Simulation summary

Cu2ScTe3 [#12] was studied in r2SCAN, harmonic, at constant volume, where its harmonic heat capacity C_V at 298 K (r2SCAN) equals 144.0 J/(mol K). Within r2SCAN, Rh3AgIn4 [R-3m] is found to have an energy above the convex hull of 79 meV per atom, a cohesive energy per atom of 3.95 eV atom⁻¹, a total density of states (TDOS) at E_F of 0.32 per eV per atom, a bare electronic specific heat coefficient γ of 5.92 mJ/(mol K²) and a mass per unit volume of 10.6 g cm⁻³. Ba2CuAuN [P4/mmm] was studied in r2SCAN+rVV10, where its energy above the convex hull equals 74 meV per atom, its cohesive energy per atom equals 3.98 eV atom⁻¹, its total density of states (TDOS) at E_F equals 0.59 per eV per atom, its bare electronic specific heat coefficient γ equals 7.00 mJ/(mol K²), its mass per unit volume equals 7.64 g cm⁻³ and its formation enthalpy with spin-orbit coupling equals -0.534 eV atom⁻¹. HfNi9Ga2 [#123] was studied in r2SCAN, where its energy above the convex hull equals 4 meV per atom, its cohesive energy per atom equals 4.84 eV atom⁻¹, its total density of states (TDOS) at E_F equals 0.60 per eV per atom, its bare electronic specific heat coefficient γ equals 16.9 mJ/(mol K²), its mass per unit volume equals 10.12 g cm⁻³ and its formation enthalpy with spin-orbit coupling equals -0.349 eV atom⁻¹. Within r2SCAN, Sr3Rh3Si2 [Pnma] is found to have an energy above the convex hull of 47 meV per atom, a cohesive energy per atom of 4.56 eV atom⁻¹, a total density of states (TDOS) at E_F of 0.51 per eV per atom, a bare electronic specific heat coefficient γ of 9.68 mJ/(mol K²) and a mass per unit volume of 5.88 g cm⁻³. Within r2SCAN+rVV10, In3GaTe4 [#121] is found to have an energy above the convex hull of 76 meV per atom, a cohesive energy per atom of 2.98 eV atom⁻¹, a total density of states (TDOS) at E_F of 0.03 per eV per atom, a bare electronic specific heat coefficient γ of 0.56 mJ/(mol K²), a mass per unit volume of 6.19 g cm⁻³ and a formation enthalpy with spin-orbit coupling of -0.349 eV atom⁻¹. Within a learned potential, harmonic, on a structure that the potential relaxed and DFT didn't, NiRh4Bi5 [P63/mmc] is found to have an upper edge divided by lower edge of the lowest-frequency gap in the phonon spectrum computed with a machine-learning force field (1 without a gap) of 1.06, an E_ZP (ML potential) of 21.5 meV per atom and a vibrational entropy at 298 K by a learned potential of 424 J/(mol K). Sm2Mn2Fe15 [#166] was studied in r2SCAN, where its energy above the convex hull equals 63 meV per atom, its total density of states (TDOS) at E_F equals 0.80 per eV per atom, its bare electronic specific heat coefficient γ equals 35.9 mJ/(mol K²), its mass per unit volume equals 7.68 g cm⁻³ and its net moment of the non-4f electrons equals 44.80 μB per formula unit. Ti2MoAl5 [Pmmm] was studied in PBEsol+DMFT, where its electronic specific heat coefficient equals 13.544 mJ/(mol K²). LaNi2SnAs [#129] was studied in r2SCAN, where its energy above the convex hull equals 125 meV per atom, its cohesive energy per atom equals 4.59 eV atom⁻¹, its total density of states (TDOS) at E_F equals 0.69 per eV per atom, its bare electronic specific heat coefficient γ equals 8.15 mJ/(mol K²), its mass per unit volume equals 7.91 g cm⁻³ and its formation enthalpy with spin-orbit coupling equals -0.718 eV atom⁻¹. Within PBEsol+DMFT, T′-La2CuO4 (shear strain of +3.6% between the [001] and [110] directions) is found to have an electronic specific heat coefficient of 2.653 mJ/(mol K²). Within r2SCAN+rVV10, harmonic, CdGaSbTe [#160] is found to have a maximum phonon wavenumber at the r2SCAN level of 219 cm⁻¹, a vibrational entropy S_vib at 298 K (r2SCAN) of 171.2 J/(mol K), a frequency of the leading phonon instability in r²SCAN (negative, 0 if no mode is unstable) of 0 cm⁻¹, a one-dimensional root-mean-square displacement of tellurium at 0 K from r2SCAN of 0.0417 angstrom, a mean vibration frequency of tellurium atoms with the r²SCAN meta-GGA of 113 cm⁻¹ and a tellurium mean force constant ⟨F⟩ calculated with r2SCAN of 118 N/m. TiCu2Au [#216] was studied in r2SCAN, where its energy above the convex hull equals 81 meV per atom, its cohesive energy per atom equals 4.13 eV atom⁻¹, its total density of states (TDOS) at E_F equals 0.79 per eV per atom, its bare electronic specific heat coefficient γ equals 7.44 mJ/(mol K²), its mass per unit volume equals 10.86 g cm⁻³ and its formation enthalpy with spin-orbit coupling equals -0.184 eV atom⁻¹. Within PBEsol+DMFT, CoAlGe [#74] is found to have an electronic specific heat coefficient of 5.883 mJ/(mol K²). AuAlS2 [R-3m] was studied in r2SCAN, where its entropy at 298.15 K equals 114.92 J/(mol K). Within PBEsol+DMFT, PtPdTe4 [#164] is found to have an electronic specific heat coefficient of 6.240 mJ/(mol K²). Within PBEsol+DMFT, W3VCN [Imm2] is found to have an electronic specific heat coefficient of 6.186 mJ/(mol K²). K3Ca2UO6 [#12] was studied in r2SCAN+U, where its vib. entropy (50 K) equals 19 J/(mol K), its vib. entropy (100 K) equals 76 J/(mol K), its vib. entropy (200 K) equals 197 J/(mol K), its vib. entropy (298 K) equals 293 J/(mol K), its vib. entropy (600 K) equals 486 J/(mol K) and its vib. entropy (1000 K) equals 635 J/(mol K). Au2Ni4In2BC [#139] was studied in PBEsol+DMFT, where its electronic specific heat coefficient equals 10.53 mJ/(mol K²). Rh3Au2Bi8 [Cmmm] was studied in r2SCAN+rVV10, where its energy above the convex hull equals 141 meV per atom, its cohesive energy per atom equals 3.52 eV atom⁻¹, its total density of states (TDOS) at E_F equals 0.53 per eV per atom, its bare electronic specific heat coefficient γ equals 16.2 mJ/(mol K²), its mass per unit volume equals 12.15 g cm⁻³ and its formation enthalpy with spin-orbit coupling equals 0.047 eV atom⁻¹. ZrMo2C2 [#71] was studied in PBEsol+DMFT, where its electronic specific heat coefficient equals 7.095 mJ/(mol K²). The (001) facet of IrRh [#59] (10.8 Å thick layer) was studied in PBEsol+DMFT, where its electronic specific heat coefficient equals 6.910 mJ/(mol K²). Within r2SCAN, amorphous ZrTaSi alloy (atomic ratio Zr:Ta:Si = 70:14:16) (remark: a learned potential made the glass) is found to have a S_vib at T = 300 K of 4.35 k_B per atom and an energy of zero-point motion of 29.3 meV per atom. Within PBEsol+DMFT, Fe4Co4Si3Ge [Pm] is found to have an electronic specific heat coefficient of 211.3 mJ/(mol K²).